First-principles data

Task: estimate the PBEsol result for MnSrSb₂ (P4/nmm, #129).
Answer: unit-cell volume 210.8 Å³ and number of atoms in the cell 8

Task: estimate the rev-vdW-DF2 result for HfTiNbN3 (I4mm).
Answer: unit-cell volume (12 atoms) 128.3 Å³ and volume per atom 10.69 Å³

Task: estimate the PBE result for NbYZn₂O₆ (Cc, #9).
Answer: unit-cell volume 542.0 Å³, number of formula units Z 4 and volume per atom 13.55 Å³

Task: estimate the CHGNet 0.3.0 (machine-learned potential) result for MgGaAlO₄ (R3m, #160).
Answer: unit-cell volume (hexagonal axes, Z = 3) 222.4 Å³ and volume per atom 10.59 Å³